Simulation summary

Within r2SCAN, ThCo2Sn2 (space group P4/nmm) is found to have a chroma of 3, a L* of 75.5, an a* of 0.00, a colour coordinate b* of 3, a smallest eigenvalue of the plasma frequency tensor of 1.68 eV and a median-to-maximum ratio of the plasma frequencies along the three principal axes of 0.84.